Calculated properties

At the r²SCAN with HSE06 band edges level, substitutional Mg on the In site in InAlN$_2$ (space group Pna2$_1$) (at the chemical potentials of the host's decomposition phases) (remark: further charges may be stable) shows a formation energy with Fermi level in mid gap of 1.00 eV. According to r²SCAN+rVV10, C$_6$H$_{14}$ClGdN$_{10}$O$_7$ (space group P$\bar{1}$) has a formation energy of -0.66 eV/atom. At the r²SCAN+rVV10 level, Ba$_8$As$_5$H (space group I$\bar{4}$) shows an energy above hull of 18 meV/atom, a cohesive energy of 3.81 eV/atom and a density of 5.09 g/cm³. According to r²SCAN, La$_6$AgIn$_5$ (space group Cmmm) has a field gradient Vzz (Ag) of 0.53 ×10²¹ V/m² and a field gradient's asymmetry (Ag) of 0.44. According to r²SCAN, Eu2(CN2)Br2 (space group C2/m) has an electron density of states mass of 1.2 m_e, an effective density of conduction states at 300 K of 3.2e+19 per cm³, a distance to the next conduction band of its spin of 0.23 eV, a distance to the conduction bottom of the other spin of 0.42 eV, a hole mass of 19 m_e and a hole density of states mass of 9.5 m_e. At the r²SCAN+DMFT at 600 K with a fixed double counting, paramagnetic level, ScZrFe4 (space group F-43m) (double counting: fixed, bands: r2scan, kelvin: 600) shows a paramagnet's gap by DMFT of 0.0 eV, a paramagnet's largest lasting local moment along one axis by DMFT of 0.84 μB and a largest instantaneous local moment along one axis by DMFT of 1.98 μB. According to r²SCAN, rutile ZnF$_2$ has an electron Frohlich coupling of 3.11, an electron polaron binding of 167 meV, an electron polaron mass of 0.87 m_e, a hole Frohlich coupling of 8.15 and a mean longitudinal polar phonon of 51 meV. According to r²SCAN with HSE06 band edges, the Ag self-interstitial in delafossite AgScO$_2$ (space group R$\bar{3}$m) has a zero phonon line (hole capture at charge 0) of 2.68 eV, a relaxation energy (hole capture at charge 0) of 0.41 eV, a mean phonon energy (hole capture at charge 0) of 46 meV, an emission peak if radiative (hole capture at charge 0) of 2.26 eV and an emission width at 300 K (hole capture at charge 0) of 0.38 eV. At the r²SCAN level, La$_2$ZnAl (space group P4/mmm) shows a width of hyperbolic range of 0.00 eV and a mean interband ε2 from 800 to 2500 nm of 33. At the HSE06 level, C on O's site next to Ti on Zr's site in monoclinic ZrO2 (space group P21/c) shows a metastable transition level above valence band (-1/-2) of 2.84 eV and a metastable transition level below conduction band (-1/-2) of 2.37 eV. At the r²SCAN+rVV10 level, WZn$_3$As$_4$ (space group P$\bar{1}$) shows a computed band gap of 0.00 eV. According to r²SCAN, beta-Zn$_3$As$_2$O$_6$ (at a temperature of 600 K) has a lattice thermal conductivity of 1.0 W/(m K), an isotopically pure lattice thermal conductivity of 1.0 W/(m K), a lattice thermal conductivity in 100 nm grains of 0.93 W/(m K), a lattice thermal diffusivity of 0.40 mm²/s, an isochoric heat capacity of 2.50 MJ/(m³ K) and a heat capacity weighted anharmonic linewidth percent of frequency of 7.4. At the HISS level, BiIn$_5$S$_2$Te$_7$ (space group Cm) (in the BiSb$_5$S$_2$Te$_7$ lattice) shows a computed band gap of 0.74 eV. At the r²SCAN+rVV10 level, Rb$_3$Sc$_2$CrTe$_6$ (space group C2/m) shows an other spins edge below the valence band top of 0.07 eV and an other spins edge above the conduction band bottom of 0.35 eV. According to r²SCAN+rVV10, SmBiO$_2$Br$_2$ (space group P4mm) has a distance to the next valence band of 0.41 eV. According to HSE06, C$_3$H$_9$IN$_6$O (space group P$\bar{1}$) has a computed least direct gap of 4.68 eV, a computed band gap with spin-orbit coupling of 4.43 eV and a computed least direct gap with spin-orbit coupling of 4.47 eV.